Task: estimate the r2SCAN meta-GGA result for Ru₂SbAs₃ (space group Pm).
Answer: energy above the ground-state hull 41 meV per atom, cohesive energy 4.33 eV atom⁻¹, ρ_calc 8.42 g/cm3 and DFT+SOC formation energy -0.369 eV atom⁻¹

Q: What does DFT (PBEsol) give for GaAlBiSb (space group Cc) (remark: without LO-TO splitting)?
A: The maximum zone-center phonon frequency (no LO-TO splitting) is 303 cm^-1.

Task: estimate the HSE06 hybrid DFT result for a lanthanum substitutional on strontium in SrZn₂Sb₂ (space group P3̄m1).
Answer: charge-state transition level (+1/0) referenced to the VBM 0.38 eV and donor ionization energy (+1/0) 0.00 eV

Q: What does r2SCAN shifted to the HSE06 gap give for barium hexafluorostannate (space group R3̄)?
A: The refractive index n (λ → ∞) is 1.51, the high-frequency dielectric constant is 2.28, the refractive index at 589 nm is 1.52, the zero-frequency electronic birefringence Δn(0) is 0.024, the birefringence Δn at 589 nm is 0.025 and the Abbe number is 92.

Q: What does r2SCAN meta-GGA give for Nb₅GaSb₂ (space group I4/mcm)?
A: The interband ε2 at 0.5 eV is 72, the interband ε2 at 0.75 eV is 51, the interband ε2 at 1 eV is 39, the interband ε2 at 1.25 eV is 31, the interband ε2 at 1.5 eV is 30 and the interband ε2 at 2 eV is 23.

Q: What does r2SCAN meta-GGA give for Sc2Zr4Sn3N3 (space group C2/c)?
A: The calculated band gap with SOC is 0.00 eV.

Task: estimate the HSE06 hybrid DFT result for Sb substituting for Co in Co2FeSi (space group Fm-3m) (1 in 16).
Answer: ΔE_sub 5.1 eV

Q: What does r2SCAN meta-GGA give for La2Pd3CuGe4 (space group P-4m2)?
A: The Re εr at 633 nm wavelength is -2.2 and the imaginary relative permittivity (2nk) at 633 nm is 12.